Calculated properties

With r2SCAN+rVV10, we obtain for Nb$_2$Se$_5$Ta (C2/m) a total magnetic moment per atom of 0.00 μ_B/atom. Calculations on In$_2$Ti (P4/mmm) with r²SCAN yield a maximum ρλ over the transport axes of 24.0 ×10⁻¹⁶ Ω m² and a current spin polarisation P of -40 %. Calculations on Mn4InGaC2 (P-6m2) with r²SCAN yield a Ga 4s orbital occupancy per atom of 1.2, a mean energy of the filled gallium 4s states measured from the Fermi level of -6.84 eV, a Ga 4p orbital occupancy per atom of 2.3, a mean energy of the filled gallium 4p states measured from the Fermi level of -3.80 eV, a C 2p orbital occupancy per atom of 3.4 and a mean energy of the filled carbon 2p states measured from the Fermi level of -5.44 eV. With r²SCAN, we obtain for Ag$_2$BaIn$_4$Pt (R$\bar{3}$m) an In 5s orbital occupancy per atom of 1.3, a mean energy of the filled indium 5s states measured from the Fermi level of -5.58 eV, an In 5p orbital occupancy per atom of 2.3 and a mean energy of the filled indium 5p states measured from the Fermi level of -3.09 eV. Calculations on Ge$_4$IrLa$_2$Ni (Amm2) with r²SCAN yield a Drude plasma frequency of 4.12 eV, an RMS Fermi velocity of 5.24 ×10⁵ m/s, a ρλ of 16.1 ×10⁻¹⁶ Ω m², a lowest Drude plasma frequency of 2.51 eV, a maximum Drude plasma frequency of 4.74 eV and a ρλ product along the best axis of 11.6 ×10⁻¹⁶ Ω m². Calculations on CdCoNa$_2$O$_4$ (I$\bar{4}$) with HSE06 yield a maximum absolute local magnetic moment on Co (atomic-sphere integration) of 2.23 Bohr magnetons and a maximum absolute local magnetic moment on O (atomic-sphere integration) of 0.11 Bohr magnetons. With r²SCAN, we obtain for Cu$_2$HfO$_5$ (C2/m) a largest atomic magnetic moment of 0.66 Bohr magnetons and a magnitude of the spin polarisation P at the Fermi energy of 0.00 %. Calculations on F$_6$GdK$_2$ (P$\bar{6}$2m) with r²SCAN yield a Gd–F nearest-neighbor distance of 2.30 Å and a K–F nearest-neighbor distance of 2.61 Å. With r2SCAN+U, we obtain for a (10$\bar{1}$0) slab of AmCuO$_2$ (P6$_3$/mmc) a specific surface energy of 0.68 J/m2. Calculations on the junction between La$_{0.5}$Y$_{0.5}$Al$_{0.25}$Sc$_{0.75}$O$_3$ and KTa$_{0.75}$Nb$_{0.25}$O$_3$, coherently strained to (001)-oriented KTa$_{0.75}$Nb$_{0.25}$O$_3$ with a dielectric-dependent hybrid with spin–orbit coupling yield a hole barrier from La$_{0.5}$Y$_{0.5}$Al$_{0.25}$Sc$_{0.75}$O$_3$ into KTa$_{0.75}$Nb$_{0.25}$O$_3$ of -0.022 eV, a theoretical energy gap of La$_{0.5}$Y$_{0.5}$Al$_{0.25}$Sc$_{0.75}$O$_3$ of 6.369 eV and a theoretical energy gap of KTa$_{0.75}$Nb$_{0.25}$O$_3$ of 3.450 eV. Calculations on CuO$_2$Zn (Pnnm) with r2SCAN+U yield a crystal density of 5.85 g/cm3 and an energy above the convex hull of competing phases of 82 meV per atom. Calculations on C$_{29}$H$_{28}$O$_4$ (I$\bar{4}$) with r2SCAN+rVV10 yield an electron m* (∥ c) of 2.7 m₀.